Simulation summary

Compound & Symmetry & Case & experiment & Functional & Remark & Result \\
\hline
ordered Sc$_{0.5}$In$_{0.5}$N & I$\bar{4}$2d & - & - & LDA & - & effective mass of electrons 0.47 m_e \\
half-Heusler BiPdY & - & - & - & PET-OMAD-S (machine-learned potential) & without LO-TO splitting & highest-frequency Γ mode without LO–TO splitting 162 cm-1 \\
rock salt CsF & - & under 2 GPa & CsF (NaCl structure, Fm-3m) at ambient pressure: density 4.638 g/cm³ (298 K, X-ray density, X-ray diffraction); CsF (cF8, Fm-3m) at ambient pressure: a = 6.01 Å & r2SCAN & - & a-axis lattice constant 5.886 Å; crystallographic density D$_{x}$ 4.948 g/cm3; average nearest-neighbor distance 2.943 Å; shortest Cs nearest-neighbour distance 2.943 Å; largest Cs–ligand distance in the first coordination shell 2.943 Å; ΔV/V -6.270 % \\
ordered Sn$_{0.5}$Ge$_{0.5}$O & Cmc2$_{1}$ & under 1.5 GPa & - & rev-vdW-DF2 & - & effective mass of electrons 0.37 m_e \\
ZnIrTh & P$\bar{6}$2m & - & - & r2SCAN & - & crystallographic density D$_{x}$ 13.26 g/cm3; E$_{coh}$ 5.64 eV/atom; DOS at E$_{F}$ 0.65 per eV per atom \\
Ga$_{4}$Pd$_{4}$Ca$_{3}$ & I$\bar{4}$3m & - & - & r2SCAN & - & crystallographic density D$_{x}$ 6.00 g/cm3; E$_{coh}$ 3.84 eV/atom; DOS at E$_{F}$ 0.244 per eV per atom \\
Eu$_{2}$H$_{6}$BBr & Pmm2 & - & - & r2SCAN & - & crystallographic density D$_{x}$ 5.23 g/cm3; energy relative to competing phases 16 meV/atom; E$_{coh}$ 3.37 eV/atom \\
4H polytype of SiC containing 10^18.3 Al dopant atoms/cm³ after 1400 °C growth in a 10^−1 bar hydrogen ambient with anion share 0.5 followed by annealing at 1200 °C & - & - & - & VASP (PBEsol with hybrid band edges) & hydrogen from H2 or its compound with the anion, whichever gives it the lower chemical potential & log₁₀(p/cm⁻³) 16.09; log10 of the compensating charge density in e/cm³ 14.65; dopant chemical potential relative to saturation -0.365 eV \\